Calculated properties

Formula & Symmetry & Theory & Result \\
\hline
rhombohedral H6 Na2 O6 Zr1 & R3 & r2SCAN+rVV10 & unit cell volume (hexagonal axes) 417.6 Å³; number of atoms in the cell 45; volume per atom 9.280 Å³ \\
triclinic C₇H₆N₄Se & P1̄ & r2SCAN+rVV10 & cell volume (36 atoms) 386.5 Å³ \\
orthorhombic Sn1 Te4 Zr1 & Cmc2₁ & vdW-DF3-opt2 & unit cell volume (24 atoms) 752.2 Å³ \\
orthorhombic Cu2 Ge1 S1 Se2 & Cmc2₁ & N12 & unit cell volume (Z = 4) 484.5 Å³ \\
tetragonal Pd3 W1 & I4/mmm & AM05 & volume of the unit cell 115.0 Å³; number of atoms in the cell 8 \\
C54-TiSi₂ & - & revPBE & unit cell volume (24 atoms) 344.9 Å³ \\
Cd2HgSe2Te & P3m1 & PBEsol & unit cell volume 182.2 Å³; number of formula units Z 1 \\
rhombohedral Fe2 O12 Sr3 W2 & R3 & r2SCAN+U & volume of the unit cell (hexagonal axes) 721.1 Å³; number of atoms in the cell 57; volume per atom 12.65 Å³ \\
trigonal As2 K1 Rb1 Zn2 & P3̄m1 & PBEsol & volume of the unit cell 159.8 Å³; number of formula units Z 1; volume per atom 26.63 Å³ \\
triclinic B1 C2 Mo2 Sc2 & P1 & PET-OMAD-S (machine-learned potential) & volume of the conventional unit cell 182.3 Å³; number of formula units Z 2 \\
BeInF3 & Pca21 & r2SCAN+rVV10 & unit cell volume 292.8 Å³; number of atoms in the cell 20 \\
coesite (SiO₂) & C2/c & BKS (force field) & unit cell volume (48 atoms) 555.9 Å³ \\
purple plague (AuAl₂) & - & PBEsol & volume of the conventional unit cell (12 atoms) 217.3 Å³ \\
monoclinic Ca2 S4 Si1 & P2₁/m & HSE06 & unit cell volume (14 atoms) 313.5 Å³ \\
trigonal Ge5 Si1 & P3m1 & GFN1-xTB (tight binding) & conventional cell volume 143.7 Å³; number of formula units Z 1; volume per atom 23.95 Å³ \\
rhombohedral C1 Ge1 Sn2 & R3m & PBE & unit cell volume (hexagonal axes, Z = 3) 272.8 Å³ \\